When Cu<sub>2</sub>TlSb<sub>2</sub> [No. 139] is calculated with r²SCAN+rVV10, the volume of the unit cell (10 atoms) is 224.2 Å³. We ran GGA-PBE on α-CsCrI<sub>3</sub> [No. 194] and found that its cell volume V (10 atoms) is 410.5 Å³. When TaO<sub>2</sub>F [No. 155] is calculated with r²SCAN, the cell volume V (hexagonal axes, Z = 27) is 1766 Å³ and the volume per atom is 16.35 Å³. We ran r²SCAN on Y<sub>4</sub>Ga<sub>2</sub>N [No. 139] and found that its unit-cell volume (14 atoms) is 326.2 Å³. We ran HSE on Rb<sub>2</sub>BiNbO<sub>6</sub> [No. 225] and found that its volume of the conventional unit cell is 551.2 Å³, its number of formula units Z is 4 and its volume per atom is 13.78 Å³. When Na3OCl [Pm-3m] is calculated with PBE+D3, the unit cell volume (Z = 1) is 90.57 Å³. When Ag2MgGeTe4 [I-42m] is calculated with r²SCAN+rVV10, the unit cell volume is 503.4 Å³, the number of formula units Z is 2 and the volume per atom is 31.46 Å³. When CuAl<sub>3</sub> [No. 12] is calculated with PET-OMAD-S (machine-learned potential), the volume of the conventional unit cell (Z = 2) is 117.7 Å³.